Computed values

BaZnSe2 in P42/m, tetragonal | hybrid DFT (HSE06) | unit-cell volume (Z = 2) 286.2 Å³
Fe2Co3Pt2Ni in Amm2, orthorhombic | EAM (force field) (remark: doubtful: it relaxed to a cell whose proportions differ from the given one's by over 8%) | volume of the conventional unit cell 185.1 Å³ | number of atoms in the cell 16 | volume per atom 11.57 Å³
MgPd2In in Fm-3m | DFT-PBEsol | unit cell volume 261.4 Å³ | number of atoms in the cell 16
HgMg5Se4Te2 in P3m1, trigonal | hybrid DFT (HSE06) | volume of the conventional unit cell (Z = 1) 349.1 Å³
In2SbP in I-42d, tetragonal | HSE06+D3 | volume of the unit cell 459.0 Å³ | number of formula units Z 4
Ti2HfIr2CoAl2 in P-4m2, tetragonal | DFT-PBEsol | unit cell volume (8 atoms) 116.9 Å³
Ta2PtS5 in Cmcm, orthorhombic | r2SCAN+rVV10 | unit cell volume (32 atoms) 658.9 Å³
Na2Zn3Cd5P2As4 in Fmm2 | DFT-PBEsol | conventional cell volume 1421 Å³ | number of formula units Z 4 | volume per atom 22.20 Å³